First-principles data

Within DFT (PBEsol), SrAlGeH [P3m1] is found to have a volume of 18.7 Å³/atom.